Simulation summary

film of a-Si$_{0.8}$In$_{0.2}$O$_{1.9}$ on Si by dielectric-dependent PBE0 (remark: a learned potential made the glass; this method failed its lab check) -> computed insulator bandgap E$_{g}$ 7.092 eV
film of a-Mg$_{0.7}$B$_{0.3}$O$_{0.99}$N$_{0.11}$ on GaN by dielectric-dependent PBE0 (remark: a learned potential made the glass) -> computed insulator bandgap E$_{g}$ 6.228 eV
film of a-Ta$_{0.7}$In$_{0.3}$O$_{2.2}$ on GaN by dielectric-dependent PBE0 (remark: a learned potential made the glass) -> computed insulator bandgap E$_{g}$ 5.412 eV
film of a-Hf$_{0.9}$Zr$_{0.1}$O$_{2}$ on 4H-SiC by dielectric-dependent PBE0 (remark: a learned potential made the glass) -> computed insulator bandgap E$_{g}$ 6.125 eV
amorphous Y0.9Mg0.1O1.45 on 4H-SiC by dielectric-dependent PBE0 (remark: a learned potential made the glass) -> computed insulator bandgap E$_{g}$ 5.53 eV
film of a-Dy$_{0.8}$Si$_{0.2}$O$_{1.6}$ on SiGe by dielectric-dependent PBE0 (remark: a learned potential made the glass; this method failed its lab check; 4f levels left out) -> computed insulator bandgap E$_{g}$ 6.121 eV
film of a-B$_{2}$Ba$_{2}$O$_{5}$ on 4H-SiC by dielectric-dependent PBE0 (remark: a learned potential made the glass) -> computed insulator bandgap E$_{g}$ 5.953 eV
film of a-Si$_{0.6}$Al$_{0.4}$O$_{1.1}$N$_{0.47}$ on GaN by dielectric-dependent PBE0 (remark: a learned potential made the glass) -> computed insulator bandgap E$_{g}$ 6.282 eV
amorphous Ta0.7Hf0.3O2.35 on monolayer MoS2 by dielectric-dependent PBE0 (remark: a learned potential made the glass; this method failed its lab check) -> computed insulator bandgap E$_{g}$ 5.747 eV
film of a-Al$_{0.7}$B$_{0.3}$N on GaN by dielectric-dependent PBE0 (remark: a learned potential made the glass) -> computed insulator bandgap E$_{g}$ 4.56 eV
film of a-Si$_{0.8}$Mg$_{0.2}$O$_{1.8}$ on 4H-SiC by dielectric-dependent PBE0 (remark: a learned potential made the glass) -> computed insulator bandgap E$_{g}$ 8.707 eV